Computed values

UAs2 (Fm-3m) by DFT-PBE => net moment per formula unit 0.00 μB
Cr<sub>2</sub>OSI<sub>2</sub> (Pmm2, no. 25) by r2SCAN+rVV10 (remark: another spin order may be lower) => net moment per formula unit 6.0 μB
Ba4MgCuGe4O14 (P-4) by DFT-r2SCAN (remark: another spin order may be lower) => net moment per formula unit 1.00 μB
tetragonal arsenic anhydride by DFT-HSE06 => net moment per formula unit 0.00 μB
D022 VPt<sub>3</sub> (I4/mmm, no. 139) by PW91 (remark: not the ground state) => net moment per formula unit 0.67 μB
Mn6GaSn (P-6m2) by DFT-PBEsol => net moment per formula unit 8.33 μB
Sc<sub>5</sub>Ge<sub>4</sub> (Pnma, no. 62) by DFT-r2SCAN => net moment per formula unit 0.00 μB
BiInO<sub>4</sub> (Cmmm, no. 65) by DFT-r2SCAN => net moment per formula unit 0.00 μB
Ta<sub>4</sub>WGa<sub>3</sub>C (P6<sub>3</sub>22, no. 182) by DFT-r2SCAN => net moment per formula unit 0.00 μB
La<sub>3</sub>BiO<sub>6</sub> (P2<sub>1</sub>/c, no. 14) by DFT-r2SCAN => net moment per formula unit 0.00 μB
CoTi (Pm-3m, no. 221) by DFT-PBEsol (remark: doubtful) => net moment per formula unit 0.6 μB
MnTa (Cmmm, no. 65) by DFT-PBEsol => net moment per formula unit 0.42 μB